Computed values

1. CuFeV2O7 (C2): r2SCAN+U vibrational entropy (50 K) 21 J/(mol K), vibrational entropy (100 K) 68 J/(mol K), vibrational entropy (200 K) 160 J/(mol K), vibrational entropy (298 K) 235 J/(mol K), vibrational entropy (600 K) 397 J/(mol K), vibrational entropy (1000 K) 530 J/(mol K)